Calculated properties

We ran hybrid DFT (HSE06) on ThVO4 in P2_1/c, no. 14 (remark: the magnetic order is undecided) and found that its net magnetization is 0.17 Bohr magnetons per atom.

We ran DFT (r2SCAN) on AmMgH4 in Cmc2_1, no. 36 and found that its zz component of the Mg electric-field-gradient tensor in its principal axis system is -1.09 ×10²¹ V/m², its EFG asymmetry parameter η at the Mg site is 0.49, its Mg quadrupolar coupling constant CQ (absolute value) is 5.25 MHz and its highest pure quadrupole resonance frequency of magnesium is 1.51 MHz.

We ran DFT (r2SCAN) on La2Ni4GaAl in P-3m1, no. 164 and found that its hyperbolic window width is 0.00 eV and its mean imaginary dielectric constant ε₂ due to interband transitions at wavelengths of 800 to 2500 nm is 27.

When hole transport in tetradymite Bi2Te2S is calculated with HSE06 with spin–orbit coupling, the Seebeck coefficient α for a doping density of 1e+20/cm³ at 900 K is 237 μV/K and the Seebeck coefficient α for a doping density of 1e+21/cm³ at 900 K is 112 μV/K.